DFT results

According to r2SCAN, AuZn7 in Fm-3m has a NN Au–Zn separation of 2.74 angstrom and a minimum Zn–Zn interatomic distance of 2.74 angstrom.